| Formula | Symmetry | Functional | Result |
|---|---|---|---|
| SmRuGe | Pnma | PBEsol, harmonic | top of the phonon spectrum by PBEsol 236 cm⁻¹; most imaginary phonon (negative, or 0 if there is none) by PBEsol 0 cm⁻¹; lowest optical phonon at Γ (negative if imaginary) by PBEsol 93 cm⁻¹; mean frequency of Ge's vibrations by PBEsol 178 cm⁻¹; root-mean-square displacement of Ge along one axis at 298 K by PBEsol 0.075 Å; root-mean-square displacement of Ge along one axis at 0 K by PBEsol 0.0389 Å |
| TmAgSn | P-62m | PBEsol, harmonic | top of the phonon spectrum by PBEsol 188 cm⁻¹; most imaginary phonon (negative, or 0 if there is none) by PBEsol 0 cm⁻¹; lowest optical phonon at Γ (negative if imaginary) by PBEsol 51 cm⁻¹; mean frequency of Sn's vibrations by PBEsol 132 cm⁻¹; root-mean-square displacement of Sn along one axis at 298 K by PBEsol 0.089 Å; root-mean-square displacement of Sn along one axis at 0 K by PBEsol 0.0367 Å |
| PrPd₂H₂ | P6/mmm | PBEsol, harmonic | top of the phonon spectrum by PBEsol 1394 cm⁻¹; most imaginary phonon (negative, or 0 if there is none) by PBEsol 0 cm⁻¹; lowest optical phonon at Γ (negative if imaginary) by PBEsol 65 cm⁻¹; mean frequency of H's phonons by PBEsol 846 cm⁻¹; root-mean-square displacement of H along one axis at 298 K by PBEsol 0.178 Å; root-mean-square displacement of H along one axis at 0 K by PBEsol 0.1522 Å |
| RbAc₂CuTeSe₃ | Cmcm | PBEsol, harmonic | top of the phonon spectrum by PBEsol 185 cm⁻¹; most imaginary phonon (negative, or 0 if there is none) by PBEsol 0 cm⁻¹; lowest optical phonon at Γ (negative if imaginary) by PBEsol 10 cm⁻¹; mean frequency of Rb's vibrations by PBEsol 67 cm⁻¹; mean force constant of Rb by PBEsol 24 N/m |
| BaSmFe₂O₅ | P4/mmm | PBEsol, harmonic | top of the phonon spectrum by PBEsol 568 cm⁻¹; most imaginary phonon (negative, or 0 if there is none) by PBEsol 0 cm⁻¹; lowest optical phonon at Γ (negative if imaginary) by PBEsol 79 cm⁻¹ |
| Tm₂MgGe₂ | P4/mbm | PBEsol, harmonic | top of the phonon spectrum by PBEsol 266 cm⁻¹; most imaginary phonon (negative, or 0 if there is none) by PBEsol 0 cm⁻¹; lowest optical phonon at Γ (negative if imaginary) by PBEsol 76 cm⁻¹; mean frequency of Ge's vibrations by PBEsol 163 cm⁻¹; root-mean-square displacement of Ge along one axis at 298 K by PBEsol 0.075 Å; root-mean-square displacement of Ge along one axis at 0 K by PBEsol 0.0398 Å |